Simulation summary

Ni3Te2 in P21/m / revPBE / volume of the unit cell (Z = 2) 178.7 Å³
NiAgCu₂ in P2₁/m, monoclinic / DFT (PBEsol) / volume of the unit cell (8 atoms) 100.1 Å³ / volume per atom 12.52 Å³
Ca₂In in Pnma, orthorhombic / r2SCAN+rVV10 / volume of the unit cell 379.4 Å³ / number of atoms in the cell 12
Si₃Ge₂Sn in P3m1, trigonal / PET-OMAD-S (machine-learned potential) / volume of the unit cell (6 atoms) 137.9 Å³